DFT results

## Al3P2As (space group I-4m2), +1.5% biaxial strain in the (001) plane
GFN1-xTB (tight binding) results
cell volume per atom: 22 Å³ per atom

## ZnBeSe₂ (space group I4̄2d, #122)
AMSET without the carriers' screening of phonons (r2SCAN's bands fitted to HSE06's, with spin-orbit coupling) results
Fröhlich scattering fraction for electrons in the impurity-free crystal at 900 K: 96 %
n-type power factor anisotropy at 900 K (AMSET, best-axis peak over worst-axis value at the same doping): 1.5
(S²σ)_max along the best-performing axis (n-type, T = 900 K, AMSET): 23.7 μW/(cm K²)
electrical conductivity σ calculated with AMSET for 10¹⁹ cm⁻³ electron doping at 900 K: 36 S/cm
AMSET carrier mobility at an n-type doping level of 10¹⁹ cm⁻³ and T = 900 K: 22 cm2/V·s

## Ba₂Zn₁₅In₂ (space group R3̄m, #166)
r2SCAN results
product of resistivity and electron mean free path along the least favourable axis: 29.7 ×10⁻¹⁶ Ω m²

## ScNb₆Sn₅ (space group R3̄m, #166)
r2SCAN results
N(EF) with SOC: 0.36 per eV per atom

## Ag₃Zn₄Al₄ (space group P1̄, #2)
r2SCAN results
product of resistivity and electron mean free path along the least favourable axis: 12.9 ×10⁻¹⁶ Ω m²

## Mo₃Mn₃N (space group Fd3̄m, #227)
r2SCAN results
electronic DOS at the Fermi energy: 0.40 per eV per atom

## IrCu₂Al₄ (space group Cmmm, #65)
r2SCAN results
elastic stiffness constant C44: 99.6 GPa
elastic stiffness constant C55: 91.3 GPa
elastic stiffness constant C66: 120 GPa

## SmCo4B (space group P6/mmm)
r2SCAN results
cell volume per atom: 13 Å³ per atom